DFT results

- Li₄Ni₃NbO₈ [R3̄m]: r²SCAN unit cell volume (hexagonal axes) 431.0 Å³, number of atoms in the cell 48, volume per atom 8.980 Å³
- Mg₂Pt₄Si [I4/mmm]: r²SCAN conventional cell volume (14 atoms) 217.6 Å³
- Au2O3 [Fdd2]: PBE unit cell volume (40 atoms) 558.8 Å³, volume per atom 13.97 Å³
- Zr₄Co₄Bi₃Sb [P4̄3m]: PET-OMat-S (machine-learned potential) conventional cell volume 237.9 Å³, number of formula units Z 1
- C₇H₁₁CuI₂N₂ [C2/m]: r2SCAN+rVV10 cell volume 1071 Å³, number of atoms in the cell 92
- Ag₂CoAlS₄ [C2]: r²SCAN conventional cell volume (16 atoms) 330.3 Å³
- LaSi2 [P63mc]: r²SCAN unit cell volume (Z = 2) 139.3 Å³
- Zr₂TiNbGe₂ [P4̄m2]: vdW-DF2 unit cell volume (Z = 1) 117.4 Å³
- Mo2Ni [I4/mcm]: SOGGA volume of the conventional unit cell (Z = 4) 163.5 Å³
- K₂NaInH₆ [Fm3̄m]: r²SCAN cell volume 590.4 Å³, number of atoms in the cell 40, volume per atom 14.76 Å³
- IrRhAl₂ [Fm3̄m]: r²SCAN conventional cell volume 213.0 Å³, number of formula units Z 4
- Al3PAs2 [I-4m2]: r2SCAN+D3(BJ) unit cell volume 262.1 Å³, number of atoms in the cell 12, volume per atom 21.84 Å³
- In₁₅GaSb₁₆ [Cm]: r2SCAN+rVV10 cell volume 2199 Å³, number of formula units Z 2
- LiZnAsO₄ [I4̄]: r²SCAN volume of the conventional unit cell (14 atoms) 179.7 Å³, volume per atom 12.84 Å³
- MnPdTe4 [C2/m]: r2SCAN+rVV10 cell volume 304.3 Å³, number of atoms in the cell 12
- manganese(II) bromide [P3̄m1]: revPBE (remark: it relaxed far from the starting structure) cell volume V (3 atoms) 116.0 Å³
- Au₂PdIn [F4̄3m]: r²SCAN cell volume (16 atoms) 280.2 Å³
- NaCrTc₂O₆ [R3]: r2SCAN+U unit cell volume (hexagonal axes, 30 atoms) 325.8 Å³, volume per atom 10.86 Å³
- Co₄Zn [I4/m]: r²SCAN volume of the conventional unit cell (Z = 2) 112.5 Å³
- ordered NBr₀.₅Cl₀.₅ [Pmma]: r2SCAN+D4 cell volume V 248.6 Å³, number of atoms in the cell 8
- potassium dithioferrate [C2/c]: r²SCAN cell volume V 400.2 Å³, number of formula units Z 4, volume per atom 25.01 Å³
- CdZn₅S₄Te₂ [Cm]: PBEsol unit cell volume 547.7 Å³, number of atoms in the cell 24, volume per atom 22.82 Å³
- Zr₄RuCu [Cmmm]: AM05 cell volume V 223.1 Å³, number of atoms in the cell 12
- NbNi8 [I4/mmm]: PBEsol volume of the conventional unit cell (Z = 2) 198.2 Å³, volume per atom 11.01 Å³
- NbSiAs [P4/nmm]: PBEsol volume of the unit cell (6 atoms) 95.10 Å³
- InAl₅AsSb₅ [P3m1]: B1WC cell volume 343.5 Å³, number of formula units Z 1
- Cs₂Al₂SeS₃ [Pm]: r²SCAN cell volume V 284.4 Å³, number of atoms in the cell 8
- TiSi₂N₄ [P6₃/mmc]: HSE06 conventional cell volume 152.9 Å³, number of atoms in the cell 14
- Pb2SnGeTe4 [Cmmm]: r2SCAN+rVV10 unit-cell volume 507.5 Å³, number of formula units Z 2
- TaNi₁₄In [P4/mmm]: r²SCAN volume of the conventional unit cell (16 atoms) 182.9 Å³
- BaIn₄Sb₂ [C2/m]: PET-OMAD-S (machine-learned potential) unit cell volume 419.0 Å³, number of atoms in the cell 14
- RhPdAs [P4/nmm]: PBEsol unit cell volume 91.15 Å³, number of atoms in the cell 6